Simulation summary

| Crystal | Symmetry | System | Theory | Remark | Result |
|---|---|---|---|---|---|
| Cs2CeBr4Cl2 | C2/m | at 300 K | r2SCAN+rVV10 | - | cubic forces at classical thermal displacements percent of harmonic 25; four phonon percent of heat carrying phonons scattering 28; tunnelling percent of conductivity 29 |
| orthorhombic TaGaO$_4$ | Pbcn, #60 | - | r²SCAN | - | elastic constant (C11) 370 GPa; elastic constant (C12) 181 GPa; elastic constant (C13) 192 GPa; elastic constant (C22) 402 GPa; elastic constant (C23) 178 GPa; elastic constant (C33) 392 GPa |
| tetragonal SiSe$_2$ | I$\bar{4}$2d, #122 | - | DD-RSH-CAM with spin-orbit coupling | - | calculated excess of the least direct gap over the band gap by DD-RSH-CAM 0.06 eV |
| hexagonal CdSrAsH | P6$_3$mc, #186 | - | r2SCAN + spin-orbit coupling | - | valence spin splitting 66 meV; conduction spin splitting 0.00 meV; conduction spin splitting coefficient α 0.15 eV Å |
| Pa$\bar{3}$ CuS$_2$ (110)/I4$_1$/amd ScVO$_4$ (101) junction | - | - | r2SCAN+rVV10 | - | shortest distance across 2.10 Å; interface dipole 0.74 eV |
| orthorhombic Zn$_2$Au | Immm, #71 | - | PET-OMat-S (machine-learned potential) | doubtful | shear modulus (Hill average) 17.99 GPa; Young's modulus (Hill average) 50.64 GPa; Poisson's ratio (Hill average) 0.407; longitudinal speed of sound in a polycrystal 3.176 km/s; transverse speed of sound in a polycrystal 1.256 km/s; elastic Debye temperature 168.5 K |
| CsKS | Pnma | on the lattice of RbKS | r²SCAN | doubtful | hole mass (harmonic mean over directions) 1.571 m_e |
| triclinic VRhMnSe$_4$ | P1, #1 | - | r²SCAN | - | field gradient Vzz (Mn) -2.29 ×10²¹ V/m²; field gradient's asymmetry (Mn) 0.55; quadrupole coupling size (Mn) 18.3 MHz; highest NQR line (Mn) 5.22 MHz; field gradient Vzz (Rh) -1.94 ×10²¹ V/m²; field gradient's asymmetry (Rh) 1 |
| monoclinic MgAg$_2$Cl$_6$ | P2$_1$/c, #14 | - | r2SCAN+rVV10 | - | volume 23 Å³ per atom |
| Cs2PuBr4F2 | P-1 | - | r2SCAN+U | - | magnetisation 0.15 T |
| tetragonal Pd$_6$YSb | P4/mmm, #123 | - | r²SCAN | - | shear modulus 42.1 GPa; Young's modulus 115 GPa; Poisson ratio 0.37; density 10.6 g/cm³; hydrostatic bulk modulus 149 GPa; universal anisotropy index 2.2 |
| Pt2Ag5Au5 | C2/m | - | r²SCAN | - | mean interband ε2 from 800 to 2500 nm 39 |
| MnRh3H4 | Pm-3m | - | r²SCAN | - | field gradient Vzz (Mn) 0.00 ×10²¹ V/m²; field gradient Vzz (Rh) -4.26 ×10²¹ V/m²; field gradient's asymmetry (Rh) 0.00 |
| triclinic SnNa$_4$O$_4$ | P$\bar{1}$, #2 | - | GW (G₀W₀@r2SCAN) | - | calculated least direct gap 4.90 eV; quasiparticle weight at valence top 0.75; quasiparticle weight at conduction bottom 0.84; calculated band gap with spin-orbit coupling 4.90 eV; calculated least direct gap with spin-orbit coupling 4.90 eV |
| orthorhombic CaAg$_2$SiS$_4$ | Pmn2$_1$, #31 | +3% biaxial strain in the (001) plane, other dimensions held | GGA-PBEsol | - | calculated smallest direct gap 1.910 eV |
| tetragonal ZnPt$_6$Pd | P4/mmm, #123 | - | r²SCAN | - | elastic constant (C11) 306 GPa; elastic constant (C12) 213 GPa; elastic constant (C13) 209 GPa; elastic constant (C33) 313 GPa; elastic constant (C44) 87.2 GPa; elastic constant (C66) 98.3 GPa |